Calculated properties

r2SCAN+U run on TiAlFeO5 (space group Cmc2_1, no. 36) finished: vibrational entropy (50 K) = 3.2 J/(mol K), vibrational entropy (100 K) = 20.8 J/(mol K), vibrational entropy (200 K) = 72.0 J/(mol K), vibrational entropy (298 K) = 122.4 J/(mol K), vibrational entropy (600 K) = 237.6 J/(mol K), vibrational entropy (1000 K) = 333.6 J/(mol K)
r2SCAN run on AuMgCa4 (space group F-43m, no. 216) finished: vibrational entropy (50 K) = 41.4 J/(mol K), vibrational entropy (100 K) = 104.4 J/(mol K), vibrational entropy (200 K) = 193.8 J/(mol K), vibrational entropy (298 K) = 250.8 J/(mol K), vibrational entropy (600 K) = 353.4 J/(mol K), vibrational entropy (1000 K) = 429.6 J/(mol K)